Calculated properties

When LaAc$_{2}$ThP$_{4}$ (space group P2/m) is calculated with r2SCAN+rVV10, the interband imaginary permittivity ε″ at 0.5 eV is 2.0, the interband imaginary permittivity ε″ at 0.75 eV is 0.35, the interband imaginary permittivity ε″ at 1 eV is 0.17, the interband imaginary permittivity ε″ at 1.25 eV is 0.28, the interband imaginary permittivity ε″ at 1.5 eV is 1.6 and the interband imaginary permittivity ε″ at 2 eV is 6.4.
We ran r2SCAN on Sc$_{5}$Ru$_{4}$Cu (space group P4/mmm) and found that its interband imaginary permittivity ε″ at 3 eV is 13 and its interband imaginary permittivity ε″ at 5 eV is 12.
We ran r2SCAN on ZrNi2Ge2 (space group P4/nmm) and found that its interband imaginary permittivity ε″ at 3 eV is 17 and its interband imaginary permittivity ε″ at 5 eV is 12.
We ran r2SCAN on Ba$_{3}$BiSn$_{2}$O$_{9}$ (space group P-3m1) and found that its interband imaginary permittivity ε″ at 0.5 eV is 0.00, its interband imaginary permittivity ε″ at 0.75 eV is 0.00, its interband imaginary permittivity ε″ at 1 eV is 0.00, its interband imaginary permittivity ε″ at 1.25 eV is 0.00, its interband imaginary permittivity ε″ at 1.5 eV is 0.00 and its interband imaginary permittivity ε″ at 2 eV is 0.11.